First-principles data

KIO3 (R3c) by r²SCAN (remark: signs depend on the cell's orientation) -> piezoelectric strain coefficient d15 25.9 pC/N, piezoelectric strain coefficient d22 6.0 pC/N, piezoelectric strain coefficient d31 -13.0 pC/N, piezoelectric strain coefficient d33 73.5 pC/N
CuK2P2O7 (P-42_1m) by r2SCAN and HSE06 (remark: signs depend on the cell's orientation) -> piezoelectric strain coefficient d14 2.5 pC/N, piezoelectric strain coefficient d36 -1.3 pC/N
Cu2SrBaS2F2 (P4mm) by r²SCAN (remark: signs depend on the cell's orientation) -> piezoelectric strain coefficient d15 -4.1 pC/N, piezoelectric strain coefficient d31 -1.7 pC/N, piezoelectric strain coefficient d33 1.4 pC/N
gamma-P3N5 by r²SCAN (remark: signs depend on the cell's orientation) -> piezoelectric strain coefficient d15 0.8 pC/N, piezoelectric strain coefficient d24 8.2 pC/N, piezoelectric strain coefficient d31 0.6 pC/N, piezoelectric strain coefficient d32 1.4 pC/N, piezoelectric strain coefficient d33 1.7 pC/N
HfSrGe2O7 (C2) by r²SCAN (remark: signs depend on the cell's orientation) -> piezoelectric strain coefficient d34 -11.3 pC/N, piezoelectric strain coefficient d36 3.2 pC/N
Nb2CaF12 (C2) by r2SCAN+rVV10 and r2SCAN (remark: signs depend on the cell's orientation) -> piezoelectric strain coefficient d14 11.3 pC/N, piezoelectric strain coefficient d16 9.2 pC/N, piezoelectric strain coefficient d21 4.9 pC/N, piezoelectric strain coefficient d22 -4.8 pC/N, piezoelectric strain coefficient d23 -0.5 pC/N, piezoelectric strain coefficient d25 -9.2 pC/N
AgCuIn2S4 (I-42m) by r²SCAN (remark: signs depend on the cell's orientation) -> piezoelectric strain coefficient d14 -10.2 pC/N, piezoelectric strain coefficient d36 -6.5 pC/N
ZnSiN2 (I-42d) by r²SCAN (remark: signs depend on the cell's orientation) -> piezoelectric strain coefficient d14 2.4 pC/N, piezoelectric strain coefficient d36 1.8 pC/N